First-principles data

Calculations on alpha-Ti (-1.6% biaxial strain in the (0001) plane) with r2SCAN yield a resistivity times mean free path, ρλ (in the basal plane) of 13.66 10⁻¹⁶ Ω m², a resistivity times mean free path, ρλ (along c) of 10.35 10⁻¹⁶ Ω m², an energy relative to the unstrained cell of 6.142 meV/atom and a mean in-plane stress, positive in tension of -3.713 GPa.
With PBEsol, we obtain for body-centered cubic V (-0.5% biaxial strain in the (001) plane) a resistivity times mean free path, ρλ (in the basal plane) of 3.350 10⁻¹⁶ Ω m², a resistivity times mean free path, ρλ (along c) of 3.376 10⁻¹⁶ Ω m², an energy relative to the unstrained cell of 0.430 meV/atom and a mean in-plane stress, positive in tension of -1.273 GPa.
Calculations on trigonal TiAgIn2 (P3m1) with r2SCAN yield a resistivity times mean free path, ρλ (in the basal plane) of 16.62 10⁻¹⁶ Ω m² and a resistivity times mean free path, ρλ (along c) of 68.55 10⁻¹⁶ Ω m².
With r2SCAN, we obtain for MgB2 (P6/mmm) (on the lattice of YB2) a resistivity times mean free path, ρλ (in the basal plane) of 10.29 10⁻¹⁶ Ω m² and a resistivity times mean free path, ρλ (along c) of 13.51 10⁻¹⁶ Ω m².
With PBE, we obtain for AlB2-type YB2 (-3.6% biaxial strain in the (0001) plane, other dimensions held) a resistivity times mean free path, ρλ (in the basal plane) of 9.021 10⁻¹⁶ Ω m², a resistivity times mean free path, ρλ (along c) of 13.77 10⁻¹⁶ Ω m², an energy relative to the unstrained cell of 43.78 meV/atom and a mean in-plane stress, positive in tension of -17.14 GPa.
Calculations on Hf2TiC3 (P-3m1) with PBEsol yield a resistivity times mean free path, ρλ (in the basal plane) of 26.39 10⁻¹⁶ Ω m², a resistivity times mean free path, ρλ (along c) of 22.97 10⁻¹⁶ Ω m², a Poisson's ratio (Hill average) of 0.206, a longitudinal speed of sound in a polycrystal of 6.826 km/s, a transverse speed of sound in a polycrystal of 4.152 km/s and an elastic Debye temperature of 605.7 K.
Calculations on β-Sn (-1.6% biaxial strain in the (001) plane) with r2SCAN yield a resistivity times mean free path, ρλ (in the basal plane) of 8.406 10⁻¹⁶ Ω m² and a resistivity times mean free path, ρλ (along c) of 9.353 10⁻¹⁶ Ω m².
Calculations on kotulskite (PdTe) (P63/mmc) with PBEsol yield a resistivity times mean free path, ρλ (in the basal plane) of 11.71 10⁻¹⁶ Ω m² and a resistivity times mean free path, ρλ (along c) of 6.696 10⁻¹⁶ Ω m².
With r2SCAN, we obtain for γ-TiAl (P4/mmm) (at 15 GPa) a resistivity times mean free path, ρλ (in the basal plane) of 7.716 10⁻¹⁶ Ω m² and a resistivity times mean free path, ρλ (along c) of 9.887 10⁻¹⁶ Ω m².
Calculations on TiTaCN (P3m1) (on the lattice of ZrTaCN) with PBEsol yield a resistivity times mean free path, ρλ (in the basal plane) of 24.26 10⁻¹⁶ Ω m² and a resistivity times mean free path, ρλ (along c) of 11.08 10⁻¹⁶ Ω m².
Calculations on hcp Y (P63/mmc) (at 3 GPa) with r2SCAN yield a resistivity times mean free path, ρλ (in the basal plane) of 15.45 10⁻¹⁶ Ω m² and a resistivity times mean free path, ρλ (along c) of 6.124 10⁻¹⁶ Ω m².
Calculations on tetragonal WTaAl2 (P4/mmm) with r2SCAN yield a resistivity times mean free path, ρλ (in the basal plane) of 8.056 10⁻¹⁶ Ω m² and a resistivity times mean free path, ρλ (along c) of 9.845 10⁻¹⁶ Ω m².